When Ti3Ni (space group I4/mmm) is calculated with PBEsol+DMFT, the γ is 19.516 mJ/(mol K²).